First-principles data

r²SCAN run on RuScAcO6 in P312 finished: states at Fermi level with spin-orbit coupling = 0.51 per eV per atom